DFT results

DFT-PBEsol gives Th4N2As2SO (space group C222) a unit cell volume of 412.5 Å³, a number of formula units Z of 2 and a volume per atom of 20.62 Å³.